DFT results

formula  space group  theory  remark  total magnetic moment [μB/formula unit]
monoclinic Al2GaP3  No. 9  r²SCAN+rVV10  -  0.00
tetragonal Ni14O15  No. 87  r2SCAN meta-GGA  -  0.00
La4CoIn  F-43m  r²SCAN+rVV10  the magnetic order is undecided  0.02
rhombohedral PbPtLi2  No. 160  r2SCAN meta-GGA  -  0.00
orthorhombic Cr3Sr2Ge2  No. 51  DFT (PBE)  -  0.00
orthorhombic PdRaAs2  No. 63  r²SCAN+rVV10  -  0.00
cubic CrRb3F6  No. 225  r²SCAN+U+rVV10  the magnetic order is undecided  3.0
CaNi9Si2  I41/amd  r2SCAN meta-GGA  -  0.00